Computed values

1. InCo6Sc12 (No. 204): r²SCAN M_tot per f.u. 0.86 μ_B
2. BeSiN2 (beryllium silicon nitride) (No. 26): HSE M_tot per f.u. 0.00 μ_B